DFT results

InAl2N2As (space group I-4m2) by DFT (PBEsol) → θ_D from the mean sound velocity 422.9 K
vacancy-ordered double perovskite Rb2HfBr6 (space group Fm-3m) by r2SCAN+rVV10 → formation energy from the elements -1.86 eV atom⁻¹